compound & space group & functional & result & observed \\
\hline
ClDyI3In & P21/c, no. 14 & r2SCAN+rVV10 & shear modulus 7 GPa; Young's modulus 17 GPa & - \\
β-ruthenium tetraphosphide & P-1, no. 2 & r²SCAN & shear modulus 116 GPa; Young's modulus 280 GPa; Poisson ratio 0.20; density 4.79 g/cm³; hydrostatic bulk modulus 157 GPa; universal anisotropy index 0.42 & density 4.84 g/cm³ (h (triclinic), 298 K, X-ray density) \\